Simulation summary

According to DFT-PBEsol, ScAl5N6 (R3) has a volume of the conventional unit cell (hexagonal axes, 36 atoms) of 395.5 Å³.

According to DFT-PBEsol, inverse Heusler Mn2RuSn (remark: doubtful) has a conventional cell volume (Z = 4) of 223.8 Å³.

According to r²SCAN+rVV10, rutile germanium dioxide (#136) has a volume of the unit cell (6 atoms) of 55.50 Å³.

At the hybrid DFT (HSE06) level, AgAu2Cu2 (#12) shows a cell volume V of 154.9 Å³ and a number of atoms in the cell of 10.

According to DFT (r2SCAN), Br6NbV (#139) has a cell volume V of 558.6 Å³, a number of atoms in the cell of 16 and a volume per atom of 34.91 Å³.

At the SCAN level, ZB indium arsenide shows a unit cell volume (8 atoms) of 225.8 Å³.

According to rev-vdW-DF2, PtSe4Sn (#10) has a cell volume V of 139.8 Å³ and a number of formula units Z of 1.

At the DFT-PBEsol level, hafnium silicate (HfSiO4) (#4) shows a cell volume of 117.8 Å³ and a number of formula units Z of 2.

At the DFT (r2SCAN) level, As2CoZr6 (#189) shows a unit cell volume (Z = 1) of 174.2 Å³.

At the DFT-PBEsol level, Pd7Ag6 (R-3m) shows a volume of the conventional unit cell (hexagonal axes) of 630.3 Å³, a number of atoms in the cell of 39 and a volume per atom of 16.16 Å³.

At the DFT (r2SCAN) level, C2SiTa (#115) shows a volume of the conventional unit cell (Z = 1) of 49.37 Å³.

According to DFT-PBEsol, Hg2PbSe5Zn2 (#119) has a conventional cell volume (Z = 2) of 553.3 Å³.

According to DFT (r2SCAN), BaHfO9Si3 (#188) has a unit cell volume (28 atoms) of 398.2 Å³.

According to PET-OMAD-S+D3(BJ) (machine-learned potential), Al2As5B2In (#160) has a unit cell volume (hexagonal axes, 30 atoms) of 584.4 Å³.

At the DFT (r2SCAN) level, Ge4Sr (#166) shows a conventional cell volume (hexagonal axes, 15 atoms) of 369.3 Å³.

At the DFT-PBE level, vacancy-ordered double perovskite cesium tellurium iodide shows a cell volume of 1768 Å³ and a number of formula units Z of 4.

At the DFT (r2SCAN) level, InN6Si2YZn2 (#1) shows a unit cell volume of 145.3 Å³ and a number of formula units Z of 1.

At the hybrid DFT (HSE06) level, N3O9Tl (#167) shows a unit cell volume (hexagonal axes) of 1449 Å³ and a number of formula units Z of 6.

At the DFT (r2SCAN) level, silver gallium telluride (AgGaTe2) (#156) shows a cell volume of 109.2 Å³ and a number of atoms in the cell of 4.

According to SevenNet-0 (machine-learned potential), NiRu2Y3 (#123) has a unit cell volume of 118.9 Å³, a number of atoms in the cell of 6 and a volume per atom of 19.82 Å³.

According to r²SCAN+U, double perovskite Ca2FeWO6 (P21/c) has a unit cell volume of 236.0 Å³ and a number of atoms in the cell of 20.

At the DFT-PBEsol level, ordered Sn0.25Ge0.75 (#156) shows a unit-cell volume of 102.7 Å³, a number of atoms in the cell of 4 and a volume per atom of 25.68 Å³.

At the DFT-PBEsol level, hcp Cd (P63/mmc) shows a cell volume of 41.54 Å³, a number of atoms in the cell of 2 and a volume per atom of 20.77 Å³.

According to DFT-PBEsol, silver iron sulfide (AgFeS2) (#82) has a unit cell volume (16 atoms) of 312.0 Å³.

According to DFT-PBE, Ga8Lu2Ni (#123) has a unit cell volume of 195.7 Å³ and a number of formula units Z of 1.

According to DFT-PBE, berlinite aluminum phosphate has a cell volume (Z = 3) of 247.5 Å³ and a volume per atom of 13.75 Å³.

At the LAK level, CHf2N3Zr2 (#166) shows a unit cell volume (hexagonal axes, 24 atoms) of 296.0 Å³.

According to MACE-MPA-0 (machine-learned potential), sodium manganese dioxide (NaMnO2) (#13) has a unit cell volume (Z = 2) of 91.72 Å³ and a volume per atom of 11.46 Å³.

At the PET-MAD-S 1.6 (machine-learned potential) level, CdHgMgTe4Zn (#39) shows a volume of the conventional unit cell of 1058 Å³ and a number of formula units Z of 4.

At the SevenNet-l3i5+D3(BJ) (machine-learned potential) level, GeMg2O6Sn (#9) shows a unit cell volume of 515.5 Å³ and a number of formula units Z of 4.

According to DFT-PBEsol, Ba2CaO8V2 (#166) has a conventional cell volume (hexagonal axes, Z = 3) of 573.4 Å³ and a volume per atom of 14.70 Å³.

According to DFT (r2SCAN), Cu4Sn3Ti2 (#156) has a conventional cell volume (9 atoms) of 160.4 Å³.